With HSE12s, we obtain for Zr2Cd3 (P4/nmm) a volume of the conventional unit cell (10 atoms) of 217.6 Å³.
With r²SCAN, we obtain for YSb2O4I (P4/mmm) a unit-cell volume of 139.1 Å³ and a number of formula units Z of 1.
With PBEsol, we obtain for Y2O2Se (I4/mmm) a unit cell volume (10 atoms) of 171.6 Å³.
With SevenNet-0 (machine-learned potential), we obtain for Zr2Nb2CN (P2/m) a unit cell volume of 92.11 Å³ and a number of formula units Z of 1.
With r²SCAN, we obtain for MgTlBiCl6 (P312) a cell volume V of 280.4 Å³ and a number of formula units Z of 1.
Calculations on WMn4Sb4 (I4/m) with r²SCAN yield a unit cell volume (Z = 2) of 378.2 Å³.
Calculations on HfZr4Se10 (P-3m1) with r2SCAN+rVV10 yield a unit cell volume of 383.2 Å³ and a number of formula units Z of 1.
With r²SCAN, we obtain for La2Ir4ZnGa3 (P-4m2) a cell volume V of 188.4 Å³, a number of atoms in the cell of 10 and a volume per atom of 18.84 Å³.